Calculated properties

MgNi2O3 (No. 71), at 300 K by r²SCAN+U → lattice thermal conductivity κ_L 35 W m⁻¹ K⁻¹, monoisotopic lattice thermal conductivity 36 W m⁻¹ K⁻¹, lattice contribution to the thermal conductivity with 100 nm grains 14 W m⁻¹ K⁻¹, lattice thermal diffusivity (D_lat) 9.9 mm²/s, constant-volume heat capacity 3.54 MJ/(m³ K), anharmonic phonon line width in % of frequency (heat-capacity-weighted average) 1.1
saltonseaite (K3NaMnCl6) (R-3c), at 300 K by r²SCAN+U+rVV10 → lattice thermal conductivity κ_L in the a direction 0.79 W m⁻¹ K⁻¹, lattice thermal conductivity along [010] 0.79 W m⁻¹ K⁻¹, lattice thermal conductivity κ_l in the c direction 0.99 W m⁻¹ K⁻¹